Simulation summary

## PtInTeO6 in P42nm
r²SCAN results
density of states at the Fermi level with spin-orbit coupling: 0.18 per eV per atom